First-principles data

With GGA-PBEsol, we obtain for the (12-32) surface of Zr3O [R-3m] a surface energy σ of 1.91 J/m².